With r2SCAN, we obtain for amorphous Zr-Cu-Ti alloy (33 at.% Cu and 28 at.% Ti, balance Zr) (remark: a learned potential made the glass; some cells are partly ordered; this method failed its lab check) a thermal conductivity (electronic + lattice) at room temperature of 5.02 W/(m·K), a κ_e at room temperature of 4.38 W/(m·K) and a vibrational thermal conductivity at room temperature of 0.64 W/(m·K). With r2SCAN, we obtain for amorphous Ni-Au-B alloy (22 at.% Au and 17 at.% B, balance Ni) (remark: a learned potential made the glass; the alloy has partly unmixed; this method failed its lab check) a thermal conductivity (electronic + lattice) at room temperature of 8.81 W/(m·K), a κ_e at room temperature of 8.25 W/(m·K) and a vibrational thermal conductivity at room temperature of 0.56 W/(m·K).